Simulation summary

In2PAs (P-4m2) / PBEsol / volume of the conventional unit cell: 109.2 Å³ / number of formula units Z: 1
C15 Cr2Nb (Fd-3m) / r2SCAN+rVV10 / unit cell volume (Z = 8): 328.3 Å³